{"formula": "Mg2CoZn2O5", "sg": "R-3m", "xc": "PBE+U", "volume of the conventional unit cell (hexagonal axes) [Å³]": 296.7, "number of atoms in the cell": 30}
{"formula": "WNbCl8", "sg": "C2", "xc": "DFT-LDA", "volume of the unit cell (20 atoms) [Å³]": 412.5}
{"formula": "NbTaC2", "sg": "C2", "xc": "PET-OMAD-S (machine-learned potential)", "unit cell volume [Å³]": 351.6, "number of formula units Z": 8}
{"formula": "Ag3Na3K2Se4", "sg": "Cm", "xc": "DFT (PBE)", "unit cell volume [Å³]": 694.8, "number of atoms in the cell": 24}